{"formula": "Y2Mg3In4", "sg": "Cmce", "xc": "r²SCAN", "energy above hull [meV/atom]": 95, "cohesive energy [eV/atom]": 2.92, "states at Fermi level [per eV per atom]": 0.46, "unenhanced Sommerfeld coefficient [mJ/(mol K²)]": 9.81, "density [g/cm³]": 5.34}
{"formula": "Sc6FeGa2", "sg": "P-62m", "xc": "r²SCAN", "energy above hull [meV/atom]": 40, "cohesive energy [eV/atom]": 4.18, "states at Fermi level [per eV per atom]": 0.58, "unenhanced Sommerfeld coefficient [mJ/(mol K²)]": 12.24, "density [g/cm³]": 4.16}
{"formula": "Al2CrS4", "sg": "Fd-3m", "xc": "r²SCAN", "energy above hull [meV/atom]": 76, "cohesive energy [eV/atom]": 4.29, "states at Fermi level [per eV per atom]": 0.44, "unenhanced Sommerfeld coefficient [mJ/(mol K²)]": 7.28, "density [g/cm³]": 3.03, "experiment": "density = 3.19 g/cm³ (spinel, X-ray density)"}
{"formula": "BaRhGe", "sg": "P21/c", "xc": "r²SCAN", "energy above hull [meV/atom]": 20, "cohesive energy [eV/atom]": 4.53, "states at Fermi level [per eV per atom]": 0.33, "unenhanced Sommerfeld coefficient [mJ/(mol K²)]": 2.34, "density [g/cm³]": 6.42}
{"formula": "Ta5Nb4W", "sg": "P4/mmm", "xc": "r²SCAN", "energy above hull [meV/atom]": 16, "cohesive energy [eV/atom]": 7.36, "states at Fermi level [per eV per atom]": 1.25, "unenhanced Sommerfeld coefficient [mJ/(mol K²)]": 29.6, "density [g/cm³]": 13.63, "formation energy with spin-orbit coupling [eV/atom]": -0.013}
{"formula": "Ta2VRh9", "sg": "P4/mmm", "xc": "r²SCAN", "energy above hull [meV/atom]": 8, "cohesive energy [eV/atom]": 6.36, "states at Fermi level [per eV per atom]": 0.48, "unenhanced Sommerfeld coefficient [mJ/(mol K²)]": 13.6, "density [g/cm³]": 13.14, "formation energy with spin-orbit coupling [eV/atom]": -0.566}
{"formula": "Sc5ZrRh6", "sg": "Cmmm", "xc": "r²SCAN", "energy above hull [meV/atom]": 8, "cohesive energy [eV/atom]": 5.91, "states at Fermi level [per eV per atom]": 0.50, "unenhanced Sommerfeld coefficient [mJ/(mol K²)]": 14.2, "density [g/cm³]": 7.69}
{"formula": "CaCu3MnRu3O12", "sg": "R-3", "xc": "r2SCAN+U", "energy above hull [meV/atom]": 11, "states at Fermi level [per eV per atom]": 0.28, "unenhanced Sommerfeld coefficient [mJ/(mol K²)]": 13.2, "density [g/cm³]": 6.36}
{"formula": "Rb2InSb2", "sg": "C2/m", "xc": "r2SCAN+rVV10", "energy above hull [meV/atom]": 45, "cohesive energy [eV/atom]": 2.47, "states at Fermi level [per eV per atom]": 0.28, "unenhanced Sommerfeld coefficient [mJ/(mol K²)]": 3.35, "density [g/cm³]": 4.71, "formation energy with spin-orbit coupling [eV/atom]": -0.492}
{"formula": "Sr2MnRh2", "sg": "Immm", "xc": "r²SCAN", "energy above hull [meV/atom]": 12, "cohesive energy [eV/atom]": 3.82, "states at Fermi level [per eV per atom]": 0.43, "unenhanced Sommerfeld coefficient [mJ/(mol K²)]": 5.10, "density [g/cm³]": 6.26}
{"formula": "BaRhSn4", "sg": "Cmcm", "xc": "r²SCAN", "energy above hull [meV/atom]": 44, "cohesive energy [eV/atom]": 3.93, "states at Fermi level [per eV per atom]": 0.41, "unenhanced Sommerfeld coefficient [mJ/(mol K²)]": 5.82, "density [g/cm³]": 7.60, "formation energy with spin-orbit coupling [eV/atom]": -0.506}
{"formula": "LuB2C", "sg": "Pbam", "xc": "r²SCAN", "energy above hull [meV/atom]": 0.0, "cohesive energy [eV/atom]": 6.71, "states at Fermi level [per eV per atom]": 0.18, "unenhanced Sommerfeld coefficient [mJ/(mol K²)]": 1.72, "density [g/cm³]": 8.59}
{"formula": "Zr2NbPt", "sg": "P4/mmm", "xc": "r²SCAN", "energy above hull [meV/atom]": 94, "cohesive energy [eV/atom]": 6.40, "states at Fermi level [per eV per atom]": 0.85, "unenhanced Sommerfeld coefficient [mJ/(mol K²)]": 8.04, "density [g/cm³]": 10.29, "formation energy with spin-orbit coupling [eV/atom]": -0.523}
{"formula": "Pd8GaGe2", "sg": "C2/m", "xc": "r²SCAN", "energy above hull [meV/atom]": 29, "cohesive energy [eV/atom]": 4.41, "states at Fermi level [per eV per atom]": 0.40, "unenhanced Sommerfeld coefficient [mJ/(mol K²)]": 10.3, "density [g/cm³]": 10.69}
{"formula": "FeP2O7", "sg": "P21/m", "xc": "r2SCAN+U", "energy above hull [meV/atom]": 105, "states at Fermi level [per eV per atom]": 0.37, "unenhanced Sommerfeld coefficient [mJ/(mol K²)]": 8.8, "density [g/cm³]": 2.71}
{"formula": "Sc3Ag4Al4", "sg": "Immm", "xc": "r²SCAN", "energy above hull [meV/atom]": 36, "cohesive energy [eV/atom]": 3.79, "states at Fermi level [per eV per atom]": 0.51, "unenhanced Sommerfeld coefficient [mJ/(mol K²)]": 13.3, "density [g/cm³]": 5.54}
{"formula": "Na16Ba6N", "sg": "Im-3m", "xc": "r²SCAN", "energy above hull [meV/atom]": 12, "cohesive energy [eV/atom]": 1.57, "states at Fermi level [per eV per atom]": 0.74, "unenhanced Sommerfeld coefficient [mJ/(mol K²)]": 40.0, "density [g/cm³]": 2.08}
{"formula": "Mo6GaSi", "sg": "Pm-3", "xc": "r²SCAN", "energy above hull [meV/atom]": 0.0, "cohesive energy [eV/atom]": 5.42, "states at Fermi level [per eV per atom]": 0.48, "unenhanced Sommerfeld coefficient [mJ/(mol K²)]": 9.04, "density [g/cm³]": 9.44}
{"formula": "Ag4CuPd3O8", "sg": "C2/m", "xc": "r2SCAN+U", "energy above hull [meV/atom]": 62, "states at Fermi level [per eV per atom]": 0.37, "unenhanced Sommerfeld coefficient [mJ/(mol K²)]": 14.1, "density [g/cm³]": 7.47}
{"formula": "Hf2TaRh5", "sg": "Pbam", "xc": "r²SCAN", "energy above hull [meV/atom]": 0.0, "cohesive energy [eV/atom]": 6.84, "states at Fermi level [per eV per atom]": 0.32, "unenhanced Sommerfeld coefficient [mJ/(mol K²)]": 6.08, "density [g/cm³]": 13.77, "formation energy with spin-orbit coupling [eV/atom]": -0.862}
{"formula": "Sc8RhPd2", "sg": "C2/m", "xc": "r²SCAN", "energy above hull [meV/atom]": 19, "cohesive energy [eV/atom]": 4.72, "states at Fermi level [per eV per atom]": 0.87, "unenhanced Sommerfeld coefficient [mJ/(mol K²)]": 22.5, "density [g/cm³]": 4.91}
{"formula": "TiSbPoO6", "sg": "P312", "xc": "r²SCAN", "energy above hull [meV/atom]": 151, "cohesive energy [eV/atom]": 4.76, "states at Fermi level [per eV per atom]": 0.21, "unenhanced Sommerfeld coefficient [mJ/(mol K²)]": 4.41, "density [g/cm³]": 6.85, "formation energy with spin-orbit coupling [eV/atom]": -1.771}
{"formula": "YScInAl", "sg": "P4mm", "xc": "r²SCAN", "energy above hull [meV/atom]": 70, "cohesive energy [eV/atom]": 4.02, "states at Fermi level [per eV per atom]": 0.45, "unenhanced Sommerfeld coefficient [mJ/(mol K²)]": 4.24, "density [g/cm³]": 5.01}
{"formula": "Zr4PdZn", "sg": "P4/mmm", "xc": "r²SCAN", "energy above hull [meV/atom]": 0.0, "cohesive energy [eV/atom]": 5.08, "states at Fermi level [per eV per atom]": 0.66, "unenhanced Sommerfeld coefficient [mJ/(mol K²)]": 9.42, "density [g/cm³]": 7.37}
{"formula": "Ba3Ga2Pb2", "sg": "Immm", "xc": "r²SCAN", "energy above hull [meV/atom]": 11, "cohesive energy [eV/atom]": 3.18, "states at Fermi level [per eV per atom]": 0.32, "unenhanced Sommerfeld coefficient [mJ/(mol K²)]": 5.32, "density [g/cm³]": 6.34, "formation energy with spin-orbit coupling [eV/atom]": -0.703}
{"formula": "TiNiRhIn", "sg": "I-4m2", "xc": "r²SCAN", "energy above hull [meV/atom]": 70, "cohesive energy [eV/atom]": 4.82, "states at Fermi level [per eV per atom]": 0.33, "unenhanced Sommerfeld coefficient [mJ/(mol K²)]": 3.16, "density [g/cm³]": 9.10}
{"formula": "Ba2ZnBi5", "sg": "I4mm", "xc": "r2SCAN+rVV10", "energy above hull [meV/atom]": 118, "cohesive energy [eV/atom]": 2.86, "states at Fermi level [per eV per atom]": 0.43, "unenhanced Sommerfeld coefficient [mJ/(mol K²)]": 8.08, "density [g/cm³]": 8.42, "formation energy with spin-orbit coupling [eV/atom]": -0.515}
{"formula": "CaFe2Al2B", "sg": "P4/mmm", "xc": "r²SCAN", "energy above hull [meV/atom]": 126, "cohesive energy [eV/atom]": 4.31, "states at Fermi level [per eV per atom]": 0.45, "unenhanced Sommerfeld coefficient [mJ/(mol K²)]": 6.30, "density [g/cm³]": 3.97}
{"formula": "Y2Ta2C3", "sg": "C2/m", "xc": "r²SCAN", "energy above hull [meV/atom]": 28, "cohesive energy [eV/atom]": 7.30, "states at Fermi level [per eV per atom]": 0.35, "unenhanced Sommerfeld coefficient [mJ/(mol K²)]": 5.88, "density [g/cm³]": 8.72, "formation energy with spin-orbit coupling [eV/atom]": -0.585}
{"formula": "Ni5Ga", "sg": "Cmmm", "xc": "r²SCAN", "energy above hull [meV/atom]": 17, "cohesive energy [eV/atom]": 4.52, "states at Fermi level [per eV per atom]": 0.74, "unenhanced Sommerfeld coefficient [mJ/(mol K²)]": 10.44, "density [g/cm³]": 9.24}
{"formula": "Y8CoCu2", "sg": "C2/m", "xc": "r²SCAN", "energy above hull [meV/atom]": 31, "cohesive energy [eV/atom]": 4.21, "states at Fermi level [per eV per atom]": 0.67, "unenhanced Sommerfeld coefficient [mJ/(mol K²)]": 17.4, "density [g/cm³]": 5.24}
{"formula": "CuRhTe4", "sg": "P2/m", "xc": "r2SCAN+rVV10", "energy above hull [meV/atom]": 9, "cohesive energy [eV/atom]": 3.59, "states at Fermi level [per eV per atom]": 0.33, "unenhanced Sommerfeld coefficient [mJ/(mol K²)]": 4.68, "density [g/cm³]": 7.54, "formation energy with spin-orbit coupling [eV/atom]": -0.262}